Simulation summary

formula; symmetry; case; method; result
CsZr₂As₃O₁₂; R3̄c, rhombohedral; -; r2SCAN; "maximum phonon wavenumber 1005 cm⁻¹; mean vibrational frequency 383 cm⁻¹; Debye temp. (from avg. phonon frequency) 734 K; width of the largest phonon bandgap 312 cm⁻¹; vibrational energy at 0 K 71.2 meV atom⁻¹; constant-volume specific heat (Cv, 298 K) 0.454 kJ/(kg K)"
Ba₄Pd₃Ga intermetallic; Pmm2, orthorhombic; -; r2SCAN; "bare plasma frequency ωpl 2.47 eV; Fermi-surface rms average of vF 3.67 ×10⁵ m/s; ρ0 × λ 33.6 ×10⁻¹⁶ Ω m²; smallest intraband plasma frequency 1.48 eV; highest plasma frequency ωp in any direction 3.10 eV; figure of merit ρλ along the optimal transport axis 24.7 ×10⁻¹⁶ Ω m²"
strontium zirconium oxide (Sr₃Zr₂O₇); I4/mmm, tetragonal; (110)-oriented surface, terminated by half a layer of O, with Sr₃Zr₂O₃ beneath, from the bulk band edges; HSE06; surface electron affinity χ 1.79 eV
Lu₂IBr₅; C2, monoclinic; temperature: 300; HSE06; "lattice thermal conductivity along the most conductive direction at 300 K from the Boltzmann transport equation with HSE06 0.67 W/m·K; HSE06-BTE average κ_lat at 300 K with no isotope scattering 0.61 W/m·K; four-phonon scattering fraction for heat-carrying phonons at 300 K (BTE, HSE06) 23.8 %; MFP below which phonons contribute 50% of κ_lat at 300 K (HSE06, BTE) 33.9 nm; HSE06 lattice thermal conductivity in the a direction at 300 K from the phonon BTE 0.62 W/m·K; κ_lat along the b axis at 300 K from the phonon Boltzmann equation in HSE06 0.58 W/m·K"